Simulation summary

GdCuPb (P6_3mc) | r2SCAN meta-GGA | volume of the unit cell 137.0 Å³ | number of formula units Z 2
Cd2STe (P3m1) | DFT (PBEsol) | volume of the unit cell 117.2 Å³ | number of formula units Z 1
Nb3Co2NiSi3 (P3m1) | DFT (PBE) | volume of the unit cell (9 atoms) 136.7 Å³
Cu3Sn (P63/mmc) | DFT (PBEsol) | volume of the unit cell 110.7 Å³ | number of formula units Z 2 | volume per atom 13.83 Å³
Mg5Zn3 (Cmmm) | r2SCAN meta-GGA | volume of the unit cell 298.1 Å³ | number of formula units Z 2
MgAl2Nb6C3 (Cc) | r2SCAN+D3(BJ) | volume of the unit cell (Z = 4) 706.7 Å³
La2Mg3Sb4 (P-3m1) | r2SCAN+rVV10 | volume of the unit cell 567.9 Å³ | number of formula units Z 2 | volume per atom 31.55 Å³
Ag2ReBr6 (R-3) | r2SCAN+rVV10 | volume of the unit cell (hexagonal axes, 27 atoms) 711.5 Å³
Ce3PuN6 (P-1) | r2SCAN meta-GGA | volume of the unit cell (Z = 2) 319.2 Å³ | volume per atom 15.96 Å³
Ti2MoSeTe5 (Cm) | rVV10 | volume of the unit cell (Z = 2) 480.9 Å³
Zr10PdPt (C2/m) | EAM (force field) | volume of the unit cell 531.1 Å³ | number of formula units Z 2 | volume per atom 22.13 Å³
Be3Zn5S5Se3 (P3m1) | DFT-LDA | volume of the unit cell 287.8 Å³ | number of formula units Z 1
Sb (C2/m) | vdW-DF | volume of the unit cell (4 atoms) 145.9 Å³ | volume per atom 36.49 Å³
U2MoWN8 (I4/mmm) | r2SCAN meta-GGA | volume of the unit cell 262.1 Å³ | number of formula units Z 2
InHf3S6 (R-3) | r2SCAN+rVV10 | volume of the unit cell (hexagonal axes, 30 atoms) 773.1 Å³ | volume per atom 25.77 Å³
3C-BaRuO3 | PET-OMat-S (machine-learned potential) | volume of the unit cell 66.43 Å³ | number of formula units Z 1 | volume per atom 13.29 Å³
Mg2Hf2SbAs (Cmcm) | HSE06 hybrid DFT | volume of the unit cell 519.2 Å³ | number of formula units Z 4 | volume per atom 21.63 Å³
CaTiCl6 (R-3m) | r2SCAN+D3(BJ) (remark: doubtful: it relaxed to a cell whose proportions differ from the given one's by over 8%) | volume of the unit cell (hexagonal axes) 764.8 Å³ | number of formula units Z 3 | volume per atom 31.87 Å³
ordered InSb0.2As0.8 (I-4m2) | PET-OMat-S (machine-learned potential) | volume of the unit cell (20 atoms) 619.8 Å³
La5Sc4Ge4 (I4/m) | r2SCAN meta-GGA | volume of the unit cell (Z = 2) 702.5 Å³
Cs2ZnFeO4 (I-4) | r2SCAN+rVV10 | volume of the unit cell 279.5 Å³ | number of formula units Z 2 | volume per atom 17.47 Å³
CsLiTlBi (R3m) | PET-MAD-S 1.6 (machine-learned potential) | volume of the unit cell (hexagonal axes, Z = 3) 448.1 Å³
InGa2As2Sb (I-4m2) | DFT (PBEsol) | volume of the unit cell 317.1 Å³ | number of formula units Z 2
Janus SnSSe (P3m1) | SevenNet-l3i5+D3(BJ) (machine-learned potential) | volume of the unit cell 73.40 Å³ | number of formula units Z 1 | volume per atom 24.47 Å³